| Compound | Symmetry | Functional | Longitudinal speed of sound in a polycrystal [km/s] | Transverse speed of sound in a polycrystal [km/s] | Elastic Debye temperature [K] |
|---|---|---|---|---|---|
| ZnCdHgS3 | Cc | DFT-PBEsol | 4.056 | 1.925 | 227.1 |